Simulation summary

| crystal | space group | case | functional | remark | result |
|---|---|---|---|---|---|
| Y4Ti3GeO14 | R-3m | Ti vacancy | HSE | - | transition level ε(+3/+4) measured down from the CBM 3.57 eV; transition level ε(−4/0) measured from the VBM 1.86 eV; transition level ε(−4/0) measured down from the CBM 2.63 eV |
| laurionite-type Pb(OH)I | - | carbon-for-oxygen substitution (C_O) | r²SCAN with HSE06 band edges | - | transition level ε(+3/+4) measured down from the CBM 3.51 eV; transition level ε(+2/+3) measured from the VBM 0.71 eV; transition level ε(+2/+3) measured down from the CBM 2.98 eV; transition level ε(+1/+2) measured from the VBM 1.55 eV; transition level ε(+1/+2) measured down from the CBM 2.13 eV |
| Y3ScO6 | Cmc21 | yttrium self-interstitial (Y_i) | r²SCAN with HSE06 band edges | further charges may be stable | transition level ε(+2/+3) measured down from the CBM 1.48 eV; transition level ε(+1/+2) measured from the VBM 4.60 eV; transition level ε(+1/+2) measured down from the CBM 0.79 eV |
| TlVO(SO4)2 | P212121 | chromium-for-vanadium substitution (Cr_V) | r²SCAN with HSE06 band edges | - | transition level ε(0/+1) measured down from the CBM 2.27 eV |